Within DFT (r2SCAN), RuSiP<sub>3</sub>O<sub>11</sub> in R-3c (at 600 K) is found to have a lattice thermal conductivity (k<sub>L</sub>) of 2.8 W/(m K), a lattice thermal conductivity without isotope scattering of 2.8 W/(m K), a lattice contribution to the thermal conductivity with 100 nm grains of 2.3 W/(m K), a lattice thermal diffusivity (D<sub>lat</sub>) of 0.98 mm²/s, a volumetric heat capacity at constant volume of 2.86 MJ/(m³ K) and an anharmonic linewidth/frequency (heat-capacity-weighted, %) of 3.1.